Computed values

vdW-DF3-opt1 predicts that TaPd2 (space group Immm) has a volume of the conventional unit cell (6 atoms) of 92.65 Å³. LAK predicts that YFe₃ (space group R-3m) has a volume of the conventional unit cell (hexagonal axes, Z = 9) of 617.0 Å³. r2SCAN meta-GGA gives ZrW4O12 (space group I4/mmm) a volume of the conventional unit cell (Z = 2) of 422.6 Å³. LAK predicts that PbZnS₂ (space group R-3m) has a volume of the conventional unit cell (hexagonal axes) of 264.0 Å³ and a number of formula units Z of 3. DFT (PBEsol) predicts that Li₂F (space group P-3m1) has a volume of the conventional unit cell (3 atoms) of 35.38 Å³. PET-OMat-S (machine-learned potential) predicts that Co₄B₃ (space group C2/c) has a volume of the conventional unit cell (28 atoms) of 231.6 Å³. PBE0 predicts that BeCO3 (space group Ama2) has a volume of the conventional unit cell (Z = 20) of 1020 Å³ and a volume per atom of 10.20 Å³. r2SCAN meta-GGA gives Ba₈PdTa₁₆O₂₄(PO₃)(PO₄)₁₅ (space group R3) a volume of the conventional unit cell (hexagonal axes) of 5326 Å³ and a number of formula units Z of 3. rev-vdW-DF2 predicts that Nb₂MoSe₄Te₂ (space group P3m1) has a volume of the conventional unit cell of 214.2 Å³ and a number of formula units Z of 1. HSE06 hybrid DFT gives CaIn₂O₄ (space group P2₁/m) a volume of the conventional unit cell of 198.1 Å³ and a number of formula units Z of 2. DFT (PBEsol) gives Pb₃S₂Te (space group P6₃mc) a volume of the conventional unit cell of 433.2 Å³ and a number of formula units Z of 2. MACE-MPA-0 (machine-learned potential) gives CaCo₂P₂ (space group I4/mmm) a volume of the conventional unit cell (10 atoms) of 140.1 Å³. r2SCAN meta-GGA predicts that GaAlP2 (space group P3m1) has a volume of the conventional unit cell of 244.9 Å³ and a number of formula units Z of 3. r2SCAN meta-GGA gives CsLuS₂ (space group P6₃/mmc) a volume of the conventional unit cell (8 atoms) of 222.0 Å³. DFT (PBEsol) predicts that GeSi₃C₃Sn (space group P3m1) has a volume of the conventional unit cell of 111.9 Å³ and a number of formula units Z of 1. DFT (PBEsol) gives PdAg₄Zn₅ (space group P4/mmm) a volume of the conventional unit cell (10 atoms) of 148.7 Å³.